Computed values

CsPdH2 (Cmcm, #63) by r²SCAN -> avg. Bader vol. (Cs) 42.1 Å3, avg. Bader vol. (Pd) 27.4 Å3, avg. Bader vol. (H) 8.8 Å3
Na2UHfN4 (P2/m, #10) by r²SCAN -> avg. Bader vol. (Na) 8.6 Å3, avg. Bader vol. (U) 15.2 Å3, avg. Bader vol. (Hf) 11.2 Å3, avg. Bader vol. (N) 16.5 Å3
BaIrGa3 (Imma) by r²SCAN -> avg. Bader vol. (Ba) 27.1 Å3, avg. Bader vol. (Ir) 26.2 Å3, avg. Bader vol. (Ga) 19.2 Å3
La2Ta2O7F2 (C2/m) by r²SCAN -> avg. Bader vol. (La) 17.8 Å3, avg. Bader vol. (Ta) 9.2 Å3, avg. Bader vol. (O) 14.4 Å3, avg. Bader vol. (F) 15.5 Å3
YAg2O4 (C2/c, #15) by r²SCAN -> avg. Bader vol. (Ag) 14.2 Å3, avg. Bader vol. (Y) 12.1 Å3, avg. Bader vol. (O) 11.9 Å3
AgCuF4 (I4/mcm, #140) by r2SCAN+U -> avg. Bader vol. (Ag) 14.3 Å3, avg. Bader vol. (Cu) 9.7 Å3, avg. Bader vol. (F) 12.2 Å3
CaMgSi (P21/m) by r²SCAN -> avg. Bader vol. (Ca) 14.9 Å3, avg. Bader vol. (Mg) 7.7 Å3, avg. Bader vol. (Si) 45.7 Å3
NbNiRhGa (I-4m2, #119) by r²SCAN -> avg. Bader vol. (Nb) 13.0 Å3, avg. Bader vol. (Ni) 12.7 Å3, avg. Bader vol. (Rh) 17.5 Å3, avg. Bader vol. (Ga) 13.1 Å3